First-principles data

CuCd2InS4 in I-4 by HSE06 => theoretical energy gap 1.50 eV
MnFe3S4 in P-43m by r²SCAN => largest sphere-integrated spin magnetic moment 3.16 μB